Simulation summary

## NbYSe4 [#88]
HSE06 hybrid DFT results
volume: 26.2 Å³/atom

## Ag6O2ClBr [#65]
MACE-MPA-0 (machine-learned potential) results
remark: doubtful
volume: 18.7 Å³/atom